DFT results

At the DFT (r2SCAN) level, ScRh6Ir (Fm-3m, cubic) shows an ε1 at 633 nm of -29 and an imaginary dielectric function ε2(633 nm) of 27.
At the DFT (r2SCAN) level, MgZr2TiC (P4/mmm, tetragonal) shows an ε1 at 633 nm of 5.4 and an imaginary dielectric function ε2(633 nm) of 18.
According to DFT (r2SCAN), CaSc4Se5 (C2/m, monoclinic) has an ε1 at 633 nm of -2.6 and an imaginary dielectric function ε2(633 nm) of 2.7.
According to DFT (r2SCAN), Zr4N3 (C2/m) has an ε1 at 633 nm of 0.10 and an imaginary dielectric function ε2(633 nm) of 26.
At the DFT (r2SCAN) level, HfZrGa6 (P4/mmm, tetragonal) shows an ε1 at 633 nm of -7.9 and an imaginary dielectric function ε2(633 nm) of 16.
At the DFT (r2SCAN) level, Mg5In (Cm) shows an ε1 at 633 nm of -34 and an imaginary dielectric function ε2(633 nm) of 13.
At the DFT (r2SCAN) level, CuGa5 (I4/mcm, tetragonal) shows an ε1 at 633 nm of -43 and an imaginary dielectric function ε2(633 nm) of 39.
According to DFT (r2SCAN), La3AgAl3Sn2 (P-62m, hexagonal) has an ε1 at 633 nm of 0.02 and an imaginary dielectric function ε2(633 nm) of 28.
According to DFT (r2SCAN), SrPtIn (P-62m) has an ε1 at 633 nm of -7.2 and an imaginary dielectric function ε2(633 nm) of 15.
At the DFT (r2SCAN) level, Hf2AgN (Cmcm, orthorhombic) shows an ε1 at 633 nm of -2.2 and an imaginary dielectric function ε2(633 nm) of 23.
According to DFT (r2SCAN), Ta2VMn3 (P4/mmm, tetragonal) has an ε1 at 633 nm of 12 and an imaginary dielectric function ε2(633 nm) of 45.
According to DFT (r2SCAN), Pd2Si (P-62m) has an ε1 at 633 nm of 5.7 and an imaginary dielectric function ε2(633 nm) of 20.
At the DFT (r2SCAN) level, ZrTaMn2 (P4/mmm, tetragonal) shows an ε1 at 633 nm of 15 and an imaginary dielectric function ε2(633 nm) of 27.
At the DFT (r2SCAN) level, RuPdZnAl (F-43m, cubic) shows an ε1 at 633 nm of -0.07 and an imaginary dielectric function ε2(633 nm) of 15.
According to DFT (r2SCAN), Sr3Cu4Si2 (C2/m, monoclinic) has an ε1 at 633 nm of -4.5 and an imaginary dielectric function ε2(633 nm) of 15.
According to DFT (r2SCAN), MgNiPdGa (F-43m, cubic) has an ε1 at 633 nm of -3.3 and an imaginary dielectric function ε2(633 nm) of 8.8.
At the DFT (r2SCAN) level, GdMn2Ge2 (I4/mmm) shows an ε1 at 633 nm of 9.2 and an imaginary dielectric function ε2(633 nm) of 16.
At the DFT (r2SCAN) level, LaTaAsO (P4/nmm, tetragonal) shows an ε1 at 633 nm of 12 and an imaginary dielectric function ε2(633 nm) of 5.8.